DFT results

Task: estimate the r2SCAN+rVV10 result for CsLuS<sub>2</sub> (P6<sub>3</sub>/mmc, hexagonal) (at T = 600 K).
Answer: frequency at which the normalised accumulated lattice thermal conductivity reaches 50% 51 1/cm and frequency at which the normalised accumulated lattice thermal conductivity reaches 90% 108 1/cm